antiperovskite CNi3Zn
functional: CHGNet 0.3.0 (machine-learned potential)
volume of the conventional unit cell (Z = 1): 53.04 Å³

PrRhIn4 in Pmma
functional: r2SCAN+rVV10
unit-cell volume (12 atoms): 273.7 Å³

ScTaC2 in R-3m
functional: r2SCAN meta-GGA
unit cell volume (hexagonal axes, Z = 3): 140.4 Å³

BeZnCd4S6 in Cm
functional: HSE06 hybrid DFT
unit cell volume (24 atoms): 533.0 Å³
volume per atom: 22.21 Å³

AlC2RuTi4 in P-6m2, #187
functional: DFT-LDA
volume of the conventional unit cell (8 atoms): 101.2 Å³

SSeSr2 in R-3m, #166
functional: r2SCAN meta-GGA
volume of the unit cell (hexagonal axes): 350.3 Å³
number of formula units Z: 3
volume per atom: 29.19 Å³

CGe3Si6Sn2 in Fmm2, #42
functional: HSE12s
unit cell volume: 1033 Å³
number of formula units Z: 4

La3Sb5Ta in P6_3/mcm, #193
functional: r2SCAN meta-GGA
unit cell volume (Z = 2): 504.7 Å³

F2HNaZn in Pmmm, #47
functional: DFT (PBEsol)
unit cell volume: 54.96 Å³
number of atoms in the cell: 5
volume per atom: 10.99 Å³

S2SbSnY4 in P2/m, #10
functional: MACE-MPA-0 (machine-learned potential)
volume of the conventional unit cell (Z = 1): 204.2 Å³
volume per atom: 25.52 Å³

ordered Al0.25In0.5Ga0.25As in P-42m, #111
functional: PET-OMat-S+D3(BJ) (machine-learned potential)
unit cell volume: 204.6 Å³
number of atoms in the cell: 8

C2Ga2V3W in P3m1, #156
functional: DFT (PBEsol)
cell volume V: 95.67 Å³
number of atoms in the cell: 8